First-principles data

At the vdW-DF-cx level, orthorhombic AuTa2 (space group Fmmm, no. 69) shows a volume per atom of 17 A^3/atom.
According to r2SCAN meta-GGA, monoclinic Sn2NiMg2 (space group C2/m, no. 12) has an electronic DOS at the Fermi energy of 0.31 per eV per atom.
According to G0W0 with the Wannier-Mott model (from r²SCAN), monoclinic Bi4LaK5Te10 (space group C2/m, no. 12) (remark: with the binding by the Wannier-Mott model) has a calculated Eg^opt (G0W0+BSE) of 2.21 eV.
At the r²SCAN+rVV10 level, BaZnOTe (space group P63mc) shows a calculated band gap Eg of 2.5 eV.
According to r2SCAN meta-GGA, monoclinic Pt2W2NbSi6 (space group Cm, no. 8) has a compression modulus of 197 GPa.
At the HSE06 hybrid DFT level, monoclinic AgLi2P2O7 (space group C2/c, no. 15) shows a maximum absolute local magnetic moment on Ag (atomic-sphere integration) of 0.54 Bohr magnetons.
According to r²SCAN with HSE06 band edges, As vacancy in cubic BAs (space group F-43m) (in the growth that favours it most) (remark: further charges may be stable) has a defect formation energy ΔHD,q (q = -2, EF = EV) of 5.28 eV and a defect formation energy ΔHD,q (q = -3, EF = EV) of 7.08 eV.
At the r2SCAN meta-GGA level, tetragonal FeMn4Ta5 (space group P4/mmm, no. 123) shows a magnetization of 0.063 T and a spin polarization of the density of states at the Fermi level of 50 %.
According to r2SCAN meta-GGA, tetragonal GaIr2NaAs (space group P4/nmm, no. 129) has a formation energy from the elements of -0.4 eV per atom.
According to r²SCAN+rVV10, Cmcm TaB(001) on Fm-3m PbS(100) has a minimum interfacial distance of 2.43 Å.
At the r²SCAN with spin–orbit coupling level, holes in BaDy2PdO5 (space group P4/mbm) shows a Seebeck coefficient α for a doping density of 1e+18/cm³ at 600 K of 833 μV K⁻¹, a Seebeck coefficient α for a doping density of 1e+19/cm³ at 600 K of 634 μV K⁻¹, a Seebeck coefficient α for a doping density of 1e+20/cm³ at 600 K of 436 μV K⁻¹ and a Seebeck coefficient α for a doping density of 1e+21/cm³ at 600 K of 240 μV K⁻¹.
At the r2SCAN meta-GGA level, monoclinic CuCa5 (space group C2/m, no. 12) shows a Cu 3d PDOS per atom integrated over occupied states of 9.9 and a DOS-weighted average of E − EF over occupied Cu 3d states of -2.80 eV.
At the r²SCAN+rVV10 level, monoclinic Sc3SbTe3 (space group P2_1/m, no. 11) shows a mass density of 5.29 g/cm^3, a signed distance to the hull of all other phases (positive above) of 39 meV/atom, a cohesive energy of 4.59 eV per atom and an electronic density of states at the Fermi level N(EF) of 0.08 per eV per atom.
According to r²SCAN+D3(BJ), orthorhombic CH4N2Te (space group Pnma, no. 62) has a volume per atom of 14 A^3/atom.
According to r²SCAN+U, monoclinic UTl3F7 (space group Cm, no. 8) has an energy offset ΔE to the next same-spin valence band of 0.10 eV and a depth of the opposite-spin valence-band top below the VBM of 2.03 eV.
At the r²SCAN+U+rVV10 level, monoclinic Cu2SbBr6 (space group C2/m, no. 12) shows a magnetization of 0.044 T and a spin polarization of the density of states at the Fermi level of -76 %.
At the HSE06 hybrid DFT level, Ge in place of Si at the interface of CoSi2(111) on Si(111), type A (1.95×10¹⁴ per cm²) (remark: the contact is strongly strained; an idealized interface; the same calculation in r2SCAN failed its lab check) shows a relative energy when substituting for Si in the bulk-like region of Si (main interface site = 0) of 0.00 eV, an E_rel (substitutional, Si atomic layer 3, main interface site = 0) of 0.00 eV, an E(Si site, 2nd atomic layer of Si) − E(main interface site) of 0.00 eV and an energy change on moving the impurity from the main interface site to the Si site in the bulk of CoSi2 of 0.57 eV.
According to r²SCAN+rVV10, tetragonal BiInZr (space group I4/mmm, no. 139) has a Zr 4d PDOS per atom integrated over occupied states of 3.2, a DOS-weighted average of E − EF over occupied Zr 4d states of -1.90 eV, an In 5s PDOS per atom integrated over occupied states of 1.3, a DOS-weighted average of E − EF over occupied In 5s states of -5.94 eV, an In 5p PDOS per atom integrated over occupied states of 1.9 and a Bi 6s PDOS per atom integrated over occupied states of 1.6.
According to r²SCAN+U with the gap of HSE06, with independent particles, rhombohedral VAlO3 (space group R-3, no. 148) has an extinction coefficient κ of the film at a wavelength of 193 nm of 0.34 and a real part of the film's complex refractive index at 193 nm of 2.23.
According to HSE06 hybrid DFT, the (100) surface of Hf2Ge (space group I4/mcm) (6.5 Å film) has an average DOS within approximately ±0.2 eV of the Fermi level of 0.522 states/eV per atom.
At the dielectric-dependent PBE0 level, the interface between a-Sr0.7Y0.3O1.15 and Ge (remark: a learned potential made the glass; this method failed its lab check) shows a calculated band-gap energy of the gate insulator of 4.671 eV.
According to r2SCAN meta-GGA, cubic MnMoWTa (space group F-43m, no. 216) has a small-sphere absorption in water over the 400–700 nm range of 8.0 μm²/μm³ and a small-sphere absorption in water over the 700–1350 nm range of 2.0 μm²/μm³.
According to r²SCAN+rVV10, monoclinic C12H7LaN2O7 (space group Cc, no. 9) has an O 2p PDOS per atom integrated over occupied states of 4.7, an occupied O 2p band centre relative to the VBM of -3.84 eV, a N 2p PDOS per atom integrated over occupied states of 3.5, an occupied N 2p band centre relative to the VBM of -4.24 eV, a H 1s PDOS per atom integrated over occupied states of 0.5 and an occupied H 1s band centre relative to the VBM of -6.52 eV.
According to r2SCAN meta-GGA, tetragonal Ru3Zr2Y (space group P4/mmm, no. 123) has an electric field gradient Vzz at Y of -2.32 ×10²¹ V/m², an Y-site field-gradient asymmetry parameter of 0.00, an electric field gradient Vzz at Zr of 0.49 ×10²¹ V/m², a Zr-site field-gradient asymmetry parameter of 0.00, a Zr quadrupolar coupling magnitude of 2.07 MHz and a Zr NQR frequency ν_NQR (highest line) of 0.620 MHz.
At the r²SCAN+rVV10 level, trigonal Ga2Fe2S5 (space group P-3m1, no. 164) (+2.4% axial strain along [11-20] at fixed cross-section) (remark: not the ground state) shows a minimum optical phonon frequency ω_min at the Γ point (imaginary modes negative) of -581.4 1/cm.
At the r2SCAN meta-GGA level, orthorhombic NbHf3C4 (space group Cmmm, no. 65) shows an imaginary part of the dielectric constant due to interband transitions at 3 eV of 12 and an imaginary part of the dielectric constant due to interband transitions at 5 eV of 10.
At the r2SCAN meta-GGA level, the 119Sn nuclear gamma resonance (NGR) spectrum of hexagonal SnAu3Mg5 (space group P6_3/mcm, no. 193) shows an isomer shift (IS) at the Sn site relative to CaSnO3 or SnO2 of 2.55 mm/s.
At the HSE06 hybrid DFT level, monoclinic C5H8AgBrN2 (space group C2/m, no. 12) shows a calculated smallest direct gap of 3.85 eV and a calculated SOC-corrected band gap of 3.61 eV.
At the PET-MAD-S 1.6+D3(BJ) (machine-learned potential) level, cubic SnCs2F6 (space group Fm-3m, no. 225) shows a formation energy from the elements of -3.0 eV per atom.
At the r²SCAN+rVV10 level, CaLaAgSe3 (space group Cmcm) shows an electric field gradient Vzz at Ag of 3.35 ×10²¹ V/m², an Ag-site field-gradient asymmetry parameter of 0.05, an electric field gradient Vzz at Ca of -1.66 ×10²¹ V/m², a Ca-site field-gradient asymmetry parameter of 0.33, a Ca quadrupolar coupling magnitude of 1.64 MHz and a Ca NQR frequency ν_NQR (highest line) of 0.347 MHz.
According to r2SCAN meta-GGA, a (10-14)-oriented surface of rhombohedral Sc2GeS (space group R-3m, no. 166) (top layer Sc2GeS, then Sc2GeS) has a surface relaxation Δz of the outer Sc atoms (relative to the slab center, outward positive) of -0.12 Å, a surface relaxation Δz of the outer S atoms (relative to the slab center, outward positive) of 0.00 Å and a surface relaxation Δz of the outer Ge atoms (relative to the slab center, outward positive) of 0.20 Å.
At the r2SCAN meta-GGA level, triclinic W2Li2O7 (space group P-1, no. 2) shows a 1D u_rms(Li) at 298 K of 0.130 Å, a 1D u_rms(W) at 298 K of 0.083 Å and a 1D u_rms(O) at 298 K of 0.104 Å.